First-principles data

1. Ta2V4W5 (space group P-1): DFT-r2SCAN resistivity times mean free path along worst axis 9.34 ×10⁻¹⁶ Ω m²
2. TeSe2 (space group C2, monoclinic): r²SCAN+SOC (remark: The undoped crystal's own electrons and holes change the coefficient by 10 μV/K or more up to 10¹⁹ per cm³ at 900 K, and the second set's often at heavier doping and lower temperature too. Those values hang on the gap, and on giving electrons and holes the same relaxation time. r2SCAN usually makes a gap too narrow. HSE06 gives these bands a gap of 1.05 eV) undoped Seebeck coefficient (best conducting, 600 K) -56 μV/K, undoped Seebeck coefficient (best conducting, 900 K) 57 μV/K, undoped Seebeck coefficient (second, 600 K) -104 μV/K, undoped Seebeck coefficient (second, 900 K) -19 μV/K, undoped Seebeck coefficient (third, 600 K) -104 μV/K, undoped Seebeck coefficient (third, 900 K) -1 μV/K